DFT results

formula & symmetry & functional & remark & result \\
\hline
cubic AlIrTaLi & F4̄3m & PET-OMat-S+D3(BJ) (machine-learned potential) & - & volume of the unit cell 226.3 Å³; number of formula units Z 4 \\
cubic Pt₄Si₃Ge₅ & P4̄3m & DFT (PBEsol) & - & volume of the unit cell (12 atoms) 206.7 Å³ \\
monoclinic SnHgCu₂STe₃ & Cm & MACE-MPA-0 (machine-learned potential) & - & volume of the unit cell (Z = 2) 460.7 Å³ \\
cubic RhRuSc₂ & Fm3̄m & r2SCAN+rVV10 & - & volume of the unit cell 259.0 Å³; number of atoms in the cell 16 \\
cubic InTi₃N & Pm3̄m & DFT (PBE) & - & volume of the unit cell (5 atoms) 74.13 Å³; volume per atom 14.83 Å³ \\
monoclinic RaLi₃As₂ & C2/m & DFT (r2SCAN) & - & volume of the unit cell (24 atoms) 536.4 Å³; volume per atom 22.35 Å³ \\
monoclinic BiLaNa₂Se₄ & P2/m & PET-MAD-S 1.6 (machine-learned potential) & - & volume of the unit cell 221.7 Å³; number of atoms in the cell 8 \\
orthorhombic Ta₄RuTe₄ & Ibam & vdW-DF3-opt2 & - & volume of the unit cell 950.0 Å³; number of atoms in the cell 36 \\
orthorhombic GaCdTlF₆ & Imma & DFT (r2SCAN) & - & volume of the unit cell 552.2 Å³; number of formula units Z 4 \\
trigonal Co₃MnGe₂ & P3̄m1 & DFT (r2SCAN) & - & volume of the unit cell (6 atoms) 70.26 Å³; volume per atom 11.71 Å³ \\
CMo2 & P-3m1 & AM05 & - & volume of the unit cell 36.53 Å³; number of formula units Z 1; volume per atom 12.18 Å³ \\
tetragonal Bi₂ZnO₆ & P4₂/mnm & MACE-MPA-0 (machine-learned potential) & - & volume of the unit cell 243.1 Å³; number of formula units Z 2 \\
orthorhombic NiPd & Pmmn & DFT (PBE) & - & volume of the unit cell (Z = 2) 53.21 Å³ \\
trigonal YbGeP₂ & P3m1 & DFT (PBEsol) & doubtful: the cell's symmetry or starting geometry may have kept it from a lower structure & volume of the unit cell 94.91 Å³; number of formula units Z 1 \\
monoclinic Nb₂Li₂N₃F₃ & C2 & DFT (PBE) & - & volume of the unit cell 244.6 Å³; number of atoms in the cell 20 \\
monoclinic Ru₄Li₃NaO₈ & C2/m & DFT (r2SCAN) & - & volume of the unit cell (32 atoms) 287.8 Å³ \\
beta-Sn & - & DFT (PBE) & - & volume of the unit cell (4 atoms) 113.8 Å³; volume per atom 28.45 Å³ \\
rhombohedral BiLiO₃ & R3̄c & DFT (PBE) & - & volume of the unit cell (hexagonal axes) 372.1 Å³; number of formula units Z 6 \\
tetragonal Zn₃Hf & P4/mmm & r2SCAN+SOC & - & volume of the unit cell (Z = 1) 63.09 Å³; volume per atom 15.77 Å³ \\
Ba2FeB2O6 & P21/c & PBE+U & - & volume of the unit cell (Z = 2) 321.9 Å³ \\
Zn3CdSnSiO8 & R3m & DFT (PBEsol) & - & volume of the unit cell (hexagonal axes) 469.6 Å³; number of atoms in the cell 42 \\
inverse perovskite PbSr₃O & - & PBE+D3(BJ) & - & volume of the unit cell (Z = 1) 136.3 Å³ \\
MnCuZn6 & P4/mmm & r2SCAN+rVV10 & - & volume of the unit cell 106.5 Å³; number of formula units Z 1; volume per atom 13.32 Å³ \\
Heusler SnZrRu₂ & - & DFT (r2SCAN) & - & volume of the unit cell (16 atoms) 266.6 Å³ \\
tetragonal Zn₂Ni₂Co₂TiZr & P4̄m2 & SevenNet-0 (machine-learned potential) & - & volume of the unit cell 106.1 Å³; number of atoms in the cell 8 \\
rhombohedral LiK₂Cs₃Sb₂ & R3̄m & DFT (PBEsol) & - & volume of the unit cell (hexagonal axes) 965.9 Å³; number of formula units Z 3 \\
tetragonal Sn₄CoMn & I422 & DFT (r2SCAN) & - & volume of the unit cell 233.3 Å³; number of atoms in the cell 12; volume per atom 19.44 Å³ \\
tetragonal Re₄W₂Nb & I4mm & SCAN+rVV10 & - & volume of the unit cell 213.1 Å³; number of formula units Z 2; volume per atom 15.22 Å³ \\
cubic FeBa₂SbO₆ & Fm3̄m & hybrid DFT (HSE06) & not the ground state & volume of the unit cell (Z = 4) 528.7 Å³; volume per atom 13.22 Å³ \\
rhombohedral GeSb₂S₄ & R3̄m & SevenNet-l3i5 (machine-learned potential) & - & volume of the unit cell (hexagonal axes) 497.0 Å³; number of formula units Z 3 \\
hexagonal close-packed Ru & - & RPBE & - & volume of the unit cell (2 atoms) 27.92 Å³ \\
MgAg5 & P-62m & DFT (r2SCAN) & - & volume of the unit cell 104.5 Å³; number of formula units Z 1 \\